Calculated properties

Crystal	Space group	System	Functional	Heat of solution of O on N's site [eV]	Heat of solution of O on N's site at saturation [eV]	Change of volume by one atom of O on N's site [Å³]
hexagonal N$_{2}$ScTa	P6$_{3}$/mmc, #194	dilute O impurity	r2SCAN	-3.90	1.60	0.4